Calculated properties

Pt<sub>4</sub>Ni<sub>2</sub>Co<sub>3</sub> [C2/m] was studied in r2SCAN with spin–orbit coupling, where its magnetocrystalline anisotropy K equals 2.21 MJ/m³, its magnetocrystalline anisotropy (MCA) equals 0.32 meV per magnetic atom, its magnetocrystalline anisotropy field μ₀H_A equals 6.0 T, its magnetic hardness parameter κ equals 1.80, its theoretical (BH)_max equals 171 kJ/m³ and its spin part of the magnetisation equals 0.93 T.
IrBa<sub>3</sub>O<sub>6</sub>(001) surface [C2/m] (a half layer of Ba termination above O) was studied in r2SCAN meta-GGA, where its surface relaxation Δz of the outer Ba atoms (relative to the slab center, outward positive) equals -0.07 Å.
Within r2SCAN with spin–orbit coupling, holes in Sn<sub>2</sub>BaO<sub>3</sub> [C2/c] is found to have a thermoelectric power (TEP) at 600 K with doping of 1e+18 per cubic centimetre of 628 uV/K, a thermoelectric power (TEP) at 600 K with doping of 1e+19 per cubic centimetre of 430 uV/K, a thermoelectric power (TEP) at 600 K with doping of 1e+20 per cubic centimetre of 234 uV/K and a thermoelectric power (TEP) at 600 K with doping of 1e+21 per cubic centimetre of 72 uV/K.
Within r2SCAN meta-GGA, Ga<sub>2</sub>CuZr<sub>6</sub> [P-62m] is found to have a compression modulus of 112 GPa.
Within r2SCAN meta-GGA, NbRu6Al5 [Immm] is found to have a nearest-neighbour bond length d(Ru–Al) of 2.59 Å and a nearest-neighbour bond length d(Nb–Ru) of 2.64 Å.
Al<sub>6</sub>Ge<sub>5</sub> [R-3c] was studied in MACE-MPA-0 (machine-learned potential), where its lowest zone-center optical phonon frequency (negative if imaginary) equals 39.47 cm^-1.
Within HSE06 with spin–orbit coupling, electrons in BaAsS2 [P21/c] is found to have a thermoelectric power (TEP) at 900 K with doping of 1e+18 per cubic centimetre of -661 uV/K, a thermoelectric power (TEP) at 900 K with doping of 1e+19 per cubic centimetre of -462 uV/K, a thermoelectric power (TEP) at 900 K with doping of 1e+20 per cubic centimetre of -267 uV/K and a thermoelectric power (TEP) at 900 K with doping of 1e+21 per cubic centimetre of -95 uV/K.
The point defect Si<sub>Ga</sub> in gallium niobate [C2/m] was studied in r2SCAN with HSE06 band edges (remark: further charges may be stable), where its number of singly occupied orbitals in the +1 charge state equals 0.00 and its number of singly occupied orbitals in the 0 charge state equals 1.
Within r2SCAN+rVV10, ThSe<sub>2</sub>Cl<sub>2</sub> [C2/m] is found to have a m<sub>h</sub>* at 2° from [101] of 0.60 m_0 and a m<sub>h</sub>* at 3° from [10−1] of 1.7 m_0.
Within DFT (PBEsol), uranium diantimonide [Pnma] is found to have a polycrystalline longitudinal elastic wave velocity v<sub>l</sub> of 3.579 km s⁻¹, a polycrystalline transverse sound velocity of 1.950 km s⁻¹ and a Debye temperature from elastic constants of 218.6 K.
Sn<sub>2</sub>ZnTb [P4/nmm] was studied in r2SCAN meta-GGA, where its ω<sub>p</sub> equals 5.15 eV, its rms band velocity at the Fermi level equals 7.99 ×10⁵ m/s, its ρλ equals 15.8 ×10⁻¹⁶ Ω m², its lowest free-carrier plasma energy equals 3.85 eV, its maximum plasma frequency equals 5.69 eV and its resistivity × MFP along the best axis equals 13.4 ×10⁻¹⁶ Ω m².
A substitutional Dy impurity at the Cu site in CuNb3O8 [P2_1/c] (growth conditions most conducive to defect formation) was studied in r2SCAN with HSE06 band edges (remark: further charges may be stable), where its formation energy with the Fermi level at midgap equals 1.74 eV.
Within HSE06 hybrid DFT, type-A NiSi<sub>2</sub>(111)/Si(111) contact with Zr dopant on the interfacial Ni site (1.95×10¹⁴ per cm²) (remark: another sort of site lies lower; an idealized interface; the same calculation in r2SCAN failed its lab check) is found to have an n-type Schottky barrier Φ<sub>Bn</sub> of 0.27 eV and a hole barrier height of 0.88 eV.
CuPt-type GaInAs<sub>2</sub> was studied in r2SCAN meta-GGA, where its shear modulus of elasticity equals 36 GPa and its modulus of elasticity in tension equals 90 GPa.
AlIn<sub>2</sub>N<sub>3</sub> [Cmc2<sub>1</sub>] was studied in r2SCAN meta-GGA (remark: signs depend on the cell's orientation), where its piezoelectric modulus e<sub>15</sub> equals 0.41 C/m², its piezoelectric modulus e<sub>24</sub> equals 0.39 C/m², its piezoelectric modulus e<sub>31</sub> equals 0.59 C/m², its piezoelectric modulus e<sub>32</sub> equals 0.58 C/m² and its piezoelectric modulus e<sub>33</sub> equals -1.38 C/m².
Within r2SCAN meta-GGA, PtCo<sub>6</sub>Sc<sub>12</sub> [Im-3] is found to have an electric field gradient V<sub>zz</sub> at Sc of 2.00 ×10²¹ V/m², a Sc quadrupolar asymmetry parameter η<sub>Q</sub> of 0.66, a magnitude of the Sc quadrupole coupling constant of 10.6 MHz, a max. NQR freq. (Sc) of 2.17 MHz, an electric field gradient V<sub>zz</sub> at Co of 4.39 ×10²¹ V/m² and a Co quadrupolar asymmetry parameter η<sub>Q</sub> of 0.54.